First-principles data

| crystal | space group | case | theory | remark | result |
|---|---|---|---|---|---|
| NiS3SbTl | P2_1/m, #11 | - | r2SCAN+rVV10 | - | nearest neighbours (Ni–S) 2.23 Å; nearest neighbours (Sb–S) 2.45 Å; nearest neighbours (Tl–S) 3.12 Å |
| GaInO4Zn | R3m, #160 | holes | r2SCAN + spin-orbit coupling | - | Seebeck coefficient at 600 K (doping 1e+18 per cm³) 738 μV/K; Seebeck coefficient at 600 K (doping 1e+19 per cm³) 540 μV/K; Seebeck coefficient at 600 K (doping 1e+20 per cm³) 342 μV/K; Seebeck coefficient at 600 K (doping 1e+21 per cm³) 152 μV/K |
| Cu-MOF-74 (C8H2Cu2O6) | - | - | r2SCAN+rVV10 | - | electron density of states mass 8.2 m_e; effective density of conduction states at 300 K 5.9e+20 per cm³; distance to the next conduction band of its spin 0.04 eV; hole mass 2.1 m_e; hole density of states mass 2.2 m_e; effective density of valence states at 300 K 8e+19 per cm³ |
| Ag8Al3 | C2/m | - | r²SCAN | - | resistivity times mean free path along worst axis 11.5 ×10⁻¹⁶ Ω m² |
| Ga2Mg3PdY3 | P-62m, #189 | - | r²SCAN | - | calculated band gap 0.00 eV |
| Fe3O8Si2 | P2_1/c, #14 | at 600 K | r2SCAN+U | - | lattice thermal conductivity within one 100 nm grain (a) 2.9 W/(m K); lattice thermal conductivity within one 100 nm grain (b) 3.3 W/(m K); lattice thermal conductivity within one 100 nm grain (c) 3.0 W/(m K) |
| Mg3O4Zn | Pm-3m, #221 | - | r²SCAN | - | rms displacement along one axis at 298 K (Mg) 0.065 Å; rms displacement along one axis at 298 K (Zn) 0.066 Å; rms displacement along one axis at 298 K (O) 0.065 Å |
| TaW2 | C2/m | - | r²SCAN | - | resistivity times mean free path along worst axis 13.4 ×10⁻¹⁶ Ω m² |
| YbPd | Pm-3m | (110) surface | r²SCAN | - | surface energy 0.96 J/m² |
| Mg4S6Sn | Cc, #9 | - | r²SCAN | - | electrons per atom (filled shells, Sn 5s) 1.1; band centre from the valence band top (filled shells, Sn 5s) -8.24 eV; electrons per atom (filled shells, Sn 5p) 2.1; electrons per atom (filled shells, S 3p) 5.1; band centre from the valence band top (filled shells, S 3p) -1.77 eV |
| CsHIn | R-3m, #166 | - | r2SCAN+rVV10 | - | electrons per atom (filled shells, Cs 5p) 5.9; band centre from the Fermi level (filled shells, Cs 5p) -10.26 eV; electrons per atom (filled shells, In 5s) 1.2; band centre from the Fermi level (filled shells, In 5s) -5.38 eV; electrons per atom (filled shells, In 5p) 2.2; band centre from the Fermi level (filled shells, In 5p) -2.30 eV |
| Ba2CoTeO6 | Fm-3m | - | HSE | - | calculated band gap 2.91 eV |
| P63/mmc Ti2GaN(0001) on Fm-3m Cu(111), fit 3 | - | - | r2SCAN+rVV10 | - | work of separation 4.31 J/m²; shortest distance across 2.42 Å; contact potential -0.0451 eV |
| CoRu | Pmma, #51 | - | r²SCAN | - | highest phonon frequency 277 cm-1; mean phonon frequency 195 cm-1; Debye temperature of the mean phonon frequency 374 K; widest phonon gap 0 cm-1; zero point energy 36.2 meV/atom; isochoric specific heat at 298 K 0.289 J/(g K) |
| ClGdO4Se | C2/m, #12 | - | r²SCAN | - | energy above hull 0.0 meV/atom; cohesive energy 4.63 eV/atom; density 4.83 g/cm³ |
| Cs5NpS6 | C2/m | - | r2SCAN+rVV10 shifted to the HSE06 gap | - | refractive index at long wavelengths 2.15; electronic permittivity 4.64; refractive index at 589 nm 2.58; birefringence at long wavelengths 0.019; birefringence at 589 nm 0.064; onset of direct absorption at 1 per μm 2.29 eV |
| GaSc3Te2 | C2/m, #12 | - | r²SCAN | - | permittivity at 633 nm (ε1) 4.7; permittivity at 633 nm (ε2) 11 |
| C12H10Cl2NNaO5 | P-1, #2 | - | r2SCAN+rVV10 | - | volume 10.4 Å³ per atom |
| Mn5NbTi4 | P4/mmm, #123 | - | r²SCAN | - | site moments (Nb) -0.23 μB |
| BrClS2Ta | P-1, #2 | - | r2SCAN+rVV10 | - | energy above hull 25 meV/atom; cohesive energy 4.54 eV/atom; density 5.21 g/cm³; formation energy with spin-orbit coupling -1.081 eV/atom |
| perovskite CaO3Ru | - | at 300 K | r²SCAN | metallic, and in good metals electrons carry most of the heat; the lattice part leaves out scattering by electrons, so may be too high | lattice thermal conductivity (a) 9.2 W/(m K); lattice thermal conductivity (b) 8.8 W/(m K); lattice thermal conductivity (c) 8.1 W/(m K) |
| a-Hf16.8Al9.8Si8.4O65 | - | - | r2SCAN+rVV10 | a learned potential made the glass; this method failed its lab check; its conductivities tend to be low | Allen-Feldman thermal conductivity (600 K) 0.931 W/(m K) |
| BaNiIn | P21/m | - | r2SCAN+rVV10 | - | colour CIELAB (L*) 76; colour CIELAB (a*) -3; colour CIELAB (b*) 7; colour CIELAB (C*) 7 |
| Eu8In3 | P-1, #2 | - | r²SCAN | - | states at the Fermi level per eV per atom of its element (Eu 5d) 0.42; states at the Fermi level per eV per atom of its element (Eu 4f) 0.30; states at the Fermi level per eV per atom of its element (In 5s) 0.012; states at the Fermi level per eV per atom of its element (In 5p) 0.46 |
| B2Ca3Pd6Pt | R-3m, #166 | - | r²SCAN | - | formation energy -0.69 eV per atom |
| BaN4Ni2 | Cmmm, #65 | - | r²SCAN | - | volume 14.9 Å³ per atom |
| C22H18Cl2N2Pd | P-1, #2 | - | r2SCAN+rVV10 | - | elastic constant (C45) -0.3 GPa; elastic constant (C46) 1.9 GPa; elastic constant (C56) -0.5 GPa |
| Au2EuGe2 | I4/mmm, #139 | - | r²SCAN | - | mean Bader charge (Eu) 1.43 e; mean Bader charge (Au) -0.67 e; mean Bader charge (Ge) -0.04 e |
| Bi2Sc3Te | C2/m, #12 | - | r²SCAN | - | magnetic moment 0.00 μB per atom |
| Y2Ir4ZnSn3 | P-4m2 | - | r²SCAN | - | formation energy -0.56 eV per atom |
| C28H16Cu2F8N2O10 | P-1 | - | r2SCAN+rVV10 | - | hole mass within layers 17 m_e; hole density of states mass 8.8 m_e; effective density of valence states at 300 K 6.6e+20 per cm³; distance to the next valence band of its spin 0.05 eV; distance to the valence top of the other spin 0.26 eV |
| B3 BeTe | - | - | r2SCAN+rVV10 | - | shear modulus 43 GPa; Young's modulus 104 GPa |